compound  symmetry  system  functional  remark  result
Immm LiC(112)/P-3m1 Ag₂BaS₂(0001)  -  -  r2SCAN+rVV10  -  work of separation 0.776 J/m²; shortest distance across 2.22 Å; interface dipole -0.486 eV
AsBePSn  Cc, no. 9  -  r2SCAN+rVV10  -  net moment 0.00 μB/atom
CeNiO₆U  P-31c, no. 163  -  r2SCAN+U  -  volume 13.5 Å³/atom
a-O₀.₆In₀.₄  -  nickel replacing indium, E_F = E_VBM, μ_Ni = E(fcc Ni), μ_In = E(tetragonal In), energies per atom, average over sites  DFT (r2SCAN)  the same calculation in HSE06 failed its lab check; a learned potential made the glass  formation energy (charge +1) 1.89 eV; formation energy (charge 0) 2.48 eV; formation energy (charge -1) 3.67 eV
HfLaO₆Sb  P312, no. 149  for T = 600 K  DFT (r2SCAN)  -  lattice thermal conductivity (a) 3.4 W/(m K); lattice thermal conductivity (b) 3.4 W/(m K); lattice thermal conductivity (c) 2.4 W/(m K)
LaSbY  I4/mmm, no. 139  -  r2SCAN+rVV10  -  mean Bader charge (La) 0.46 e; mean Bader charge (Y) 1.53 e; mean Bader charge (Sb) -1.99 e
AgBr₃Pb  R3c, no. 161  -  r2SCAN+rVV10  -  volume 31.1 Å³/atom
Cu₃Mo₂O₉  P-1, no. 2  for T = 300 K  DFT (r2SCAN)  -  median speed (heat carriers) 1.8 km/s
Ba₄NbO₁₂Rh₃  R-3m, no. 166  Al as a dilute alloying solute  DFT (r2SCAN)  it replaces Rh  heat of solution at saturation 0.17 eV; change of volume -2.6 Å³ per solute atom
BaMg₆Sn₂  P4/mmm, no. 123  -  DFT (r2SCAN)  -  nearest neighbours (Mg–Sn) 2.91 Å; nearest neighbours (Mg–Mg) 3.17 Å; nearest neighbours (Ba–Sn) 3.69 Å
monoclinic ZrO2  P21/c  Ge on Zr's site  hybrid DFT (HSE06)  -  metastable transition level above valence band (0/-1) 3.96 eV; metastable transition level below conduction band (0/-1) 1.25 eV; metastable transition level above valence band (-1/-2) 3.46 eV; metastable transition level below conduction band (-1/-2) 1.75 eV
ScNi₂B₂C (scandium nickel borocarbide)  I4/mmm, no. 139  (1 0 0) slab, 5.0 Å slab  DFT (r2SCAN)  -  mean distance to the nearest neighbour 1.792 Å; distance between the film's outermost nuclei 3.470 Å; shortest distance between two atoms 1.437 Å
CSi₂SrTa₂  P4/mmm, no. 123  -  DFT (r2SCAN)  -  resistivity times mean free path, ρλ (along c) 61.46 10⁻¹⁶ Ω m²
BGaN₂  P-4m2, no. 115  +2% uniaxial deformation along [110]  SCAN+rVV10  doubtful: the result may have an error that comes from the set-up or the analysis  hole mass (harmonic mean over directions) 0.539 m_e
Ga₂Rh₂Sr  I4/mmm, no. 139  -  DFT (r2SCAN)  -  energy of formation -0.76 eV/atom
BaLaCuSi3  Fmmm  -  DFT (r2SCAN)  -  states at the Fermi level 0.43 per eV per atom
CoRhScZr  F-43m, no. 216  -  DFT (r2SCAN)  -  electrons per atom (filled shells, Sc 3d) 1.8; band centre from the Fermi level (filled shells, Sc 3d) -2.38 eV; electrons per atom (filled shells, Zr 4d) 3.1; band centre from the Fermi level (filled shells, Zr 4d) -2.57 eV; electrons per atom (filled shells, Co 3d) 7.8; band centre from the Fermi level (filled shells, Co 3d) -2.23 eV
CaAl₄O₇ (monocalcium dialuminate)  C2/c, no. 15  interstitial hydrogen atom, under the most favorable growth conditions for the defect  r2SCAN with HSE06 band edges  -  formation energy with Fermi level at valence band top (charge +1) -1.61 eV; formation energy with Fermi level at valence band top (charge 0) 3.09 eV; formation energy with Fermi level at valence band top (charge -1) 6.32 eV
TaMo2  Cmcm  on the lattice of WMo2  DFT (PBEsol)  -  density of states within about 0.2 eV of the Fermi level 0.486 states/eV per atom; Drude plasma energy (mean over directions) 7.728 eV; resistivity times mean free path, ρλ (mean over directions) 7.148 10⁻¹⁶ Ω m²
GaNi₅Se₂  I4/mmm, no. 139  -  r2SCAN+rVV10  metallic, and in good metals electrons carry most of the heat  bulk over shear modulus 1.53; longitudinal sound speed 3.83 km/s; transverse sound speed 2.26 km/s; mean sound speed 2.51 km/s; Debye temperature 306 K; minimum lattice thermal conductivity 0.78 W/(m K)
FLa₆NSn₂  Fm-3m, no. 225  -  r2SCAN+rVV10  -  mean Bader charge (La) 1.10 e; mean Bader charge (Sn) -1.92 e; mean Bader charge (N) -1.85 e; mean Bader charge (F) -0.91 e
B₄CaH₂₀N₂  Aea2, no. 41  -  r2SCAN+rVV10 shifted to the HSE06 gap  -  onset of direct absorption at 1 per μm 7.14 eV; calculated onset above band gap 0.06 eV; onset of direct absorption at 10 per μm 7.39 eV; direct absorption at 589 nm 0.00 per μm; efficiency of an ideal solar cell 0.5 μm thick by direct absorption 0.0 %
a-Ge₄₄Sb₁₄Se₂₉Te₁₃  -  -  r2SCAN+rVV10  a learned potential made the glass  harmonic heat capacity (100 K) 0.204 J/(g K); harmonic heat capacity (150 K) 0.240 J/(g K); harmonic heat capacity (200 K) 0.256 J/(g K); harmonic heat capacity (250 K) 0.265 J/(g K); harmonic heat capacity (300 K) 0.270 J/(g K); harmonic heat capacity (400 K) 0.275 J/(g K)
LaAu3Ge  Cm  -  DFT (r2SCAN)  -  plasma frequency 4.43 eV; rms Fermi velocity 6.27 ×10⁵ m/s; resistivity times mean free path 17.2 ×10⁻¹⁶ Ω m²; lowest plasma frequency 4.26 eV; highest plasma frequency 4.69 eV; resistivity times mean free path along best axis 16.4 ×10⁻¹⁶ Ω m²
RaCuFeCmO₅  P4mm, no. 99  -  hybrid DFT (HSE06)  -  calculated band gap 2.23 eV
InSbTe₃  P2/m, no. 10  -  rev-vdW-DF2  -  volume 31.8 Å³/atom
GeO₄Ti  Cmmm, no. 65  oxygen vacancy, 4h position, fractional coordinates 0.2, 0, 0.5  r2SCAN with HSE06 band edges  further charges may be stable  zero phonon line (hole capture at charge +1) 2.70 eV; relaxation energy (hole capture at charge +1) 0.64 eV; mean phonon energy (hole capture at charge +1) 80 meV; lower bound on the Huang Rhys factor (hole capture at charge +1) 8.0; classical barrier to nonradiative capture (hole capture at charge +1) 1.67 eV; emission peak if radiative (hole capture at charge +1) 2.06 eV
Li₂NbO₆Ta  R3, no. 146  nitrogen replacing oxygen, on the 9b lattice site at 0.05, 0.7, 0.28  r2SCAN with HSE06 band edges  -  zero phonon line (electron capture at charge 0) 3.11 eV; relaxation energy (electron capture at charge 0) 1.24 eV; mean phonon energy (electron capture at charge 0) 64 meV; lower bound on the Huang Rhys factor (electron capture at charge 0) 19.4; classical barrier to nonradiative capture (electron capture at charge 0) 0.70 eV; emission peak if radiative (electron capture at charge 0) 1.87 eV
Co₃MoNi₁₂  P4/mmm, no. 123  -  DFT (r2SCAN)  -  net moment 0.00 μB/atom
SiSeS  Ima2  -  r2SCAN+rVV10 and r2SCAN  -  elastic constant (C11) 117 GPa; elastic constant (C12) -1.0 GPa; elastic constant (C13) 5.0 GPa; elastic constant (C22) 14.4 GPa; elastic constant (C23) 11.3 GPa; elastic constant (C33) 13.9 GPa
aluminum(001)/B-terminated niobium diboride (0001) interface  -  -  r2SCAN+rVV10  -  work of separation 2.76 J/m²; work of adhesion (at most twice the metal's surface energy) 2.39 J/m²; contact angle 0 degrees; spacing 1.83 Å
Co₃Ge₂Zn₂  R-3m, no. 166  rhodium replacing cobalt (11-fold site), 1/12 substitution  DFT (LDA)  -  density of states within about 0.4 eV of the Fermi level 0.686 states/eV per atom